CoPtGe [P2₁/m, #11] was studied in r²SCAN, where its shortest Co–Ge bond length equals 2.44 Å and its shortest Pt–Ge bond length equals 2.48 Å. Within r²SCAN, Mg₆RuO₈ [Fm3̄m, #225] is found to have a shortest Ru–O bond length of 2.00 Å and a shortest Mg–O bond length of 2.11 Å. Li₄I₂BrCl [Pmn2₁, #31] was studied in r²SCAN+rVV10, where its shortest Li–Cl bond length equals 2.36 Å, its shortest Li–Br bond length equals 2.51 Å and its shortest Li–I bond length equals 2.73 Å. Ca2AuZn3Al4 [P-4m2] was studied in r²SCAN, where its shortest Zn–Al bond length equals 2.50 Å, its shortest Au–Al bond length equals 2.56 Å and its shortest Ca–Zn bond length equals 3.21 Å. Within r²SCAN+rVV10, NaTlNpBr₆ [P3̄1c, #163] is found to have a shortest Np–Br bond length of 2.77 Å, a shortest Na–Br bond length of 2.93 Å and a shortest Tl–Br bond length of 3.24 Å. Within r²SCAN+U, EuCr₂(P₂O₇)₂ [P1̄, #2] is found to have a shortest P–O bond length of 1.49 Å, a shortest Cr–O bond length of 1.95 Å and a shortest Eu–O bond length of 2.47 Å. Within r²SCAN, Ca₂MoNi₃P₄ [P4̄m2, #115] is found to have a shortest Ni–P bond length of 2.26 Å, a shortest Mo–P bond length of 2.39 Å and a shortest Ca–P bond length of 2.96 Å. CaYAlO₄ [I4mm, #107] was studied in r²SCAN, where its shortest Al–O bond length equals 1.82 Å, its shortest Ca–O bond length equals 2.23 Å and its shortest Y–O bond length equals 2.23 Å.